Computed values

Within r2SCAN, Ca1 Pd1 Pt2 Si2 (space group P-3m1) is found to have a magnitude of CQ(Pd) of 41.6 MHz, a highest ν_NQR(Pd) of 12.5 MHz, a Vzz at the Si nucleus of 4.20 ×10²¹ V/m² and an asymmetry parameter of the electric field gradient at Si of 0.00. Within r2SCAN+rVV10, Cl2 H2 I1 (space group C2/c) is found to have a magnitude of CQ(I) of 1895 MHz, a highest ν_NQR(I) of 555 MHz, a Vzz at the Cl nucleus of 28.6 ×10²¹ V/m², an asymmetry parameter of the electric field gradient at Cl of 0.16, a magnitude of CQ(Cl) of 56.5 MHz and a highest ν_NQR(Cl) of 28.4 MHz. Within r2SCAN+rVV10, Br4 S9 V4 (space group P4/nmm) is found to have a magnitude of CQ(Br) of 199 MHz and a highest ν_NQR(Br) of 101 MHz. Within r2SCAN, Ba2 Mg4 Sb1 Sn3 (space group P-4m2) is found to have a magnitude of CQ(Sb) of 298 MHz and a highest ν_NQR(Sb) of 89.4 MHz. Within r2SCAN, Al1 Ga1 S5 Sr2 (space group Cmc21) is found to have a magnitude of CQ(Al) of 3.00 MHz and a highest ν_NQR(Al) of 0.863 MHz. CaLaZn3 (space group Cmcm) was studied in r2SCAN, where its magnitude of CQ(La) equals 10.3 MHz and its highest ν_NQR(La) equals 2.19 MHz. Within r2SCAN, Cs3 F5 O1 Zr1 (space group I4mm) is found to have a magnitude of CQ(O) of 3.24 MHz and a highest ν_NQR(O) of 0.972 MHz. La1 Ni1 Zn1 (space group C2/m) was studied in r2SCAN, where its magnitude of CQ(Ni) equals 24.1 MHz, its highest ν_NQR(Ni) equals 12.6 MHz, its Vzz at the Zn nucleus equals 3.94 ×10²¹ V/m², its asymmetry parameter of the electric field gradient at Zn equals 0.39, its magnitude of CQ(Zn) equals 11.6 MHz and its highest ν_NQR(Zn) equals 3.39 MHz. Br8 Mn3 V1 (space group R-3m) was studied in r2SCAN+U+rVV10, where its magnitude of CQ(V) equals 0.136 MHz and its highest ν_NQR(V) equals 0.029 MHz. Al4 La1 Zn2 (space group Cmmm) was studied in r2SCAN, where its magnitude of CQ(Zn) equals 2.51 MHz and its highest ν_NQR(Zn) equals 0.721 MHz. Within r2SCAN, Na4MgGe2Se6 (space group C2) is found to have a magnitude of CQ(Ge) of 26.9 MHz and a highest ν_NQR(Ge) of 4.48 MHz. Hg-1223 (Hg-1223) was studied in r2SCAN+U, where its magnitude of CQ(Ca) equals 1.05 MHz and its highest ν_NQR(Ca) equals 0.225 MHz.